MgFeAl$_{6}$Si$_{2}$O$_{12}$(BO$_{3}$)$_{2}$ (Pmc2$_{1}$) by r²SCAN+U shifted to the HSE06 gap -> refractive index at 589 nm (along a) 1.63, refractive index at 589 nm (along b) 1.64, refractive index at 589 nm (along c) 1.61
PbSn (R$\bar{3}$m), uniaxial strain ∥ [1$\bar{1}$00]: -2% by DFT-r2SCAN -> lowest optical phonon at the zone centre (negative if imaginary) 20.25 cm⁻¹